[r²SCAN with HSE06 band edges] Ru2HfSi [Fm-3m], substitutional N impurity at the Si site (remark: further charges may be stable): charge-state transition level (0/-1) referenced to the VBM = 0.00 eV, charge-state transition level (0/-1) under the CBM = 0.84 eV, charge-state transition level (-1/-3) referenced to the VBM = 0.10 eV, charge-state transition level (-1/-3) under the CBM = 0.73 eV